BiPdPtSb (P3m1) by GGA-PBE -> cell volume V (Z = 1) 89.57 Å³
CrH6Na3 (C2/m) by HSE -> cell volume V (20 atoms) 226.1 Å³, volume per atom 11.30 Å³
FeLuO4Zn (R3m) by HSE -> cell volume V (hexagonal axes) 256.2 Å³, number of formula units Z 3, volume per atom 12.20 Å³
HfNb7Ta (Cm) by HSE -> cell volume V (18 atoms) 330.1 Å³
ordered W0.25Mo0.75 (P4/mmm) by PET-OMat-S (machine-learned potential) -> cell volume V 63.53 Å³, number of atoms in the cell 4
Cd4HgSeTe4 (Imm2) by PET-OMAD-S (machine-learned potential) -> cell volume V (20 atoms) 661.5 Å³
Ni5Sc (P6/mmm) by GGA-PBE -> cell volume V (6 atoms) 77.40 Å³
CaRuSn (P4/nmm) by r²SCAN+rVV10 -> cell volume V 140.3 Å³, number of formula units Z 2
I2LuO2Y (Pmma) by r²SCAN+rVV10 -> cell volume V 276.8 Å³, number of atoms in the cell 12
C6MoNb2TaTi2 (C2) by r²SCAN+SOC -> cell volume V (24 atoms) 256.7 Å³, volume per atom 10.70 Å³
B6Co3Tm2 (Cmmm) by GGA-PBE -> cell volume V 224.4 Å³, number of formula units Z 2
ordered Mg0.5Hg0.5SiSb2 (I-4) by PET-OMAD-S (machine-learned potential) -> cell volume V 476.0 Å³, number of atoms in the cell 16